First-principles data

LaReO2N2 in C2/c
functional: HSE06
calculated min. direct gap: 3.02 eV
calculated SOC-corrected band gap: 2.83 eV
density ρ: 7.37 g/cm3
energy relative to the most stable decomposition products: 178 meV per atom

hexagonal cobalt monogermanide (CoGe) in #191
functional: r2SCAN
net magnetization: 0.0 μB per atom

cubic SnRh6CrC in #216
functional: PBE
density ρ: 10.60 g/cm3
energy relative to the most stable decomposition products: 50 meV per atom
E_coh: 5.62 eV per atom
D(EF): 1.04 per eV per atom

monoclinic TiScNa3S5 in #8
functional: vdW-DF3-opt2
density ρ: 2.77 g/cm3
energy relative to the most stable decomposition products: 35 meV per atom

ZrSiSb in P4/nmm
functional: r2SCAN
volume per atom: 20 Å3/atom

tetragonal CrNa2KO4 in #121
functional: r²SCAN+U
volume per atom: 15 Å3/atom

Sr3AgNiO5 in Imm2
functional: r2SCAN
density ρ: 5.73 g/cm3
energy relative to the most stable decomposition products: 105 meV per atom
E_coh: 4.77 eV per atom

cubic niobium (Nb) in #229, 6 GPa
functional: PBEsol
near-Fermi-level density of states (DOS, window half-width ≈ 0.2 eV): 1.475 states/eV per atom
average electron speed at the Fermi level: 5.793 10⁵ m/s

trigonal VMnKO4 in #150
functional: r²SCAN+U
ΔHf: -2.3 eV per atom

NaMn2AuP2 in I4mm
functional: r²SCAN+rVV10
average electron effective mass: 0.80 m_e

rhombohedral PdRh3Si4 in #146, non-spin-polarized
functional: r2SCAN
ΔHf: -0.7 eV per atom

rhombohedral ScBi3O3F6 in #148
functional: r2SCAN
static dielectric constant κ: 21